We ran GGA-PBEsol on BaCu (P63/mmc) and found that its net spin moment is 0.00 Bohr magnetons per atom.

When Lu<sub>2</sub>MnTiO<sub>6</sub> (P2<sub>1</sub>/c) is calculated with HSE, the net spin moment is 0.00 Bohr magnetons per atom.

We ran DFT-LDA on Gd<sub>3</sub>AlC (Pm-3m) and found that its net spin moment is 4.24 Bohr magnetons per atom.

We ran r²SCAN on Li2Ti6O13 (C2/m) and found that its net spin moment is 0.00 Bohr magnetons per atom.

We ran optB88-vdW on CuAu-I-type MnRh (fixed VRh cell) and found that its net spin moment is 1.46 Bohr magnetons per atom.

We ran r²SCAN on Ti<sub>3</sub>V<sub>3</sub>Ge<sub>5</sub> (C2/m) and found that its net spin moment is 0.00 Bohr magnetons per atom.

We ran GGA-PBEsol on FeTi<sub>2</sub>Te<sub>4</sub> (C2/m) (fixed FeCr<sub>2</sub>Te<sub>4</sub> cell) and found that its net spin moment is 0.16 Bohr magnetons per atom.

When RhMn2NiSe8 (C2/m) is calculated with r²SCAN (remark: not the ground state), the net spin moment is 0.47 Bohr magnetons per atom.